DFT results

DFT-LDA run on ordered PbTe₀.₇₅Se₀.₂₅ (space group Pm3̄m) (remark: doubtful: the cell and its end members may not have kept one structure) finished: ΔH_mix relative to PbSe (Fm3̄m) and PbTe (Fm3̄m) = 23.24 meV per atom